Q: What does HSE06 give for AgIn2AsS2 (I-4m2)?
A: The computed minimum direct band gap is 0.80 eV.

Task: estimate the HSE06 result for Li2Ca2Si2O7 (No. 178).
Answer: computed minimum direct band gap 6.80 eV and computed band gap with SOC 6.61 eV

Q: What does HSE06 give for SrLa2Ta2N6 (No. 139)?
A: The computed minimum direct band gap is 0.87 eV, the computed band gap with SOC is 0.84 eV and the computed min. direct gap (incl. SOC) is 0.86 eV.

Task: estimate the r2SCANh result for rock-salt RbCl (Fm-3m).
Answer: computed minimum direct band gap 6.25 eV
As measured, it has a band gap of 8.29 eV.

Q: What does HSE06 give for rhombohedral BiFeO3 (R3c)?
A: The computed minimum direct band gap is 3.48 eV.

Task: estimate the HSE06 result for Rb2NaGaI4 (No. 10).
Answer: computed minimum direct band gap 3.84 eV, computed band gap with SOC 3.67 eV and computed min. direct gap (incl. SOC) 3.74 eV

Task: estimate the HSE06 result for PbInF4 (No. 2).
Answer: computed minimum direct band gap 3.75 eV, computed band gap with SOC 3.45 eV and computed min. direct gap (incl. SOC) 3.48 eV

Task: estimate the HSE06 result for Co7(HPO4)4(PO4)2 (P-1).
Answer: computed minimum direct band gap 4.51 eV